{"compound": "PbO", "space_group": "P4/nmm", "method": "RPBE", "remark": "it relaxed far from the starting structure", "cell volume V [Å³]": 130.8, "number of formula units Z": 2}
{"compound": "BaSb7O9", "space_group": "P4/mmm, No. 123", "method": "r2SCAN", "cell volume [Å³]": 275.6, "number of formula units Z": 1, "volume per atom [Å³]": 16.21}
{"compound": "Ti4As5", "space_group": "I4/m, No. 87", "method": "r2SCAN", "volume of the unit cell (18 atoms) [Å³]": 335.0}
{"compound": "ScTaN2O", "space_group": "Fmmm", "method": "MACE-MPA-0 (machine-learned potential)", "conventional cell volume (Z = 8) [Å³]": 483.7}
{"compound": "SrNiPdSi", "space_group": "P-3m1, No. 164", "method": "PET-OMat-S (machine-learned potential)", "volume of the unit cell (Z = 2) [Å³]": 160.3}
{"compound": "ilmenite-type MnTiO3", "method": "r2SCAN+U", "conventional cell volume (hexagonal axes) [Å³]": 327.3, "number of atoms in the cell": 30}
{"compound": "CaVSb2O8", "space_group": "Cmmm", "method": "r2SCAN+U", "unit cell volume (24 atoms) [Å³]": 284.4}
{"compound": "La3O4Br", "space_group": "P4/mmm, No. 123", "method": "AM05", "unit cell volume [Å³]": 157.4, "number of atoms in the cell": 8}
{"compound": "ZrRuIrIn", "space_group": "F-43m, No. 216", "method": "r2SCAN", "conventional cell volume [Å³]": 270.2, "number of atoms in the cell": 16}
{"compound": "BaSrHfZrO6", "space_group": "F-43m, No. 216", "method": "r2SCAN", "unit cell volume [Å³]": 577.2, "number of formula units Z": 4}
{"compound": "Cu2AsP3", "space_group": "P-1", "method": "r2SCAN", "unit cell volume [Å³]": 201.1, "number of atoms in the cell": 12}
{"compound": "Nb2CSb MAX phase", "method": "PBEsol", "volume of the unit cell (8 atoms) [Å³]": 124.1}